Calculated properties

SnSi2As3 in C2/m by optB86b-vdW → magnetic moment 0.00 μB/formula unit
GaZnPdIr₂FeTi₂ in No. 24 by DFT (r2SCAN) → magnetic moment 0.45 μB/formula unit
DyInO3 in P63cm by DFT (r2SCAN) (remark: 4f moments left out) → magnetic moment 0.00 μB/formula unit
Ag₂Y₁₃ in No. 2 by DFT (r2SCAN) → magnetic moment 3.28 μB/formula unit